Computed values

When tetragonal HfPtPdCu in I-4m2 is calculated with rMS-RPBEl, the conventional cell volume (Z = 2) is 121.7 Å³. We ran PBEsol on CaHe2HfF6 in Fm-3m and found that its unit cell volume is 614.9 Å³, its number of atoms in the cell is 40 and its volume per atom is 15.37 Å³. When orthorhombic TiS3 in Cmcm is calculated with LDA, the unit cell volume is 279.1 Å³ and the number of atoms in the cell is 16. We ran r2SCAN+rVV10 on monoclinic Rb2Li2P2S6 in C2/m and found that its cell volume V is 601.9 Å³ and its number of atoms in the cell is 24. When Cu2NiSn in Fm-3m is calculated with vdW-DF-cx, the cell volume (Z = 4) is 215.5 Å³ and the volume per atom is 13.47 Å³. We ran MACE-MPA-0 (machine-learned potential) on Ba2RuSnO6 in P4/mmm and found that its unit cell volume is 141.1 Å³ and its number of formula units Z is 1. When tetragonal GdAg2 in I4/mmm is calculated with HSE06, the volume of the conventional unit cell is 133.5 Å³ and the number of formula units Z is 2. When Mg5PdIn2 in I4/mmm is calculated with PET-OMAD-S (machine-learned potential), the unit-cell volume (Z = 2) is 317.7 Å³ and the volume per atom is 19.85 Å³. We ran optB86b-vdW on tetragonal YTi3Ge in P4/nmm and found that its cell volume is 191.8 Å³, its number of formula units Z is 2 and its volume per atom is 19.18 Å³. When orthorhombic Zr3CdO in Cmcm is calculated with r2SCAN, the unit cell volume (20 atoms) is 364.4 Å³. When hexagonal AuCN in P6mm is calculated with r2SCAN+D4, the cell volume V is 49.89 Å³, the number of formula units Z is 1 and the volume per atom is 16.63 Å³. When monoclinic Zn2SnTe2Se2 in P2 is calculated with N12, the unit cell volume (7 atoms) is 199.5 Å³. We ran MEAM (force field) on tetragonal Mn5Fe2Co3 in P4/mmm and found that its unit-cell volume (Z = 1) is 116.1 Å³. We ran PBE on tetragonal ZrCr2Pd9 in I4/mmm and found that its unit cell volume is 372.0 Å³, its number of formula units Z is 2 and its volume per atom is 15.50 Å³. When hexagonal YAl2 in P6/mmm is calculated with BLYP, the conventional cell volume is 66.73 Å³ and the number of atoms in the cell is 3. We ran PET-OMAD-S (machine-learned potential) on trigonal SrAl2Si2 in P-3m1 and found that its unit cell volume (5 atoms) is 110.7 Å³ and its volume per atom is 22.13 Å³. When tetragonal LaScGe in I4/mmm is calculated with PBEsol, the volume of the unit cell (Z = 4) is 297.6 Å³. When tetragonal TiNbO4 in P-4m2 is calculated with r2SCAN, the unit cell volume is 61.76 Å³, the number of atoms in the cell is 6 and the volume per atom is 10.29 Å³. When monoclinic YCl3 in C2/m is calculated with r2SCAN+D4, the unit-cell volume (16 atoms) is 492.5 Å³. When GaAlAsSb in Pmm2 is calculated with PET-OMAD-S (machine-learned potential), the conventional cell volume is 103.0 Å³, the number of formula units Z is 1 and the volume per atom is 25.74 Å³. When monoclinic IBr3Cl4 in Pm is calculated with rVV10, the conventional cell volume is 261.0 Å³ and the number of atoms in the cell is 8. When hexagonal CoCu in P-6m2 is calculated with MACE-MPA-0 (machine-learned potential), the unit cell volume is 22.88 Å³ and the number of formula units Z is 1. When hexagonal Ni2Si in P-62m is calculated with PBE, the volume of the unit cell (9 atoms) is 99.90 Å³ and the volume per atom is 11.10 Å³. We ran r2SCAN+rVV10 on (H3O)2(NO2)(NO3)3 in P21 and found that its cell volume V is 465.5 Å³ and its number of atoms in the cell is 46. We ran SevenNet-l3i5 (machine-learned potential) on orthorhombic Pt5Cu in Cmmm and found that its conventional cell volume is 181.6 Å³ and its number of formula units Z is 2. When hexagonal PtCdAg2 in P-6m2 is calculated with LDA, the volume of the unit cell (Z = 1) is 64.92 Å³. When L10 AuCu in P4/mmm is calculated with EAM (force field) (remark: doubtful: it relaxed to a cell whose proportions differ from the given one's by over 8%), the unit cell volume (Z = 1) is 28.22 Å³. We ran PBEsol on tetragonal Pb2SnTiO6 in P4mm and found that its unit cell volume (10 atoms) is 131.6 Å³ and its volume per atom is 13.16 Å³. We ran r2SCAN on tetragonal ZrPd2Zn3 in P4mm and found that its conventional cell volume (Z = 1) is 93.06 Å³ and its volume per atom is 15.51 Å³. When orthorhombic TiPO4 in Cmcm is calculated with SOGGA11, the unit cell volume (Z = 4) is 274.7 Å³. We ran r2SCAN on Ce2Ni4Ga3 in Cmce and found that its unit cell volume is 567.7 Å³ and its number of atoms in the cell is 36. When monoclinic CaMnS2O8 in C2/m is calculated with r2SCAN, the volume of the unit cell (24 atoms) is 309.4 Å³.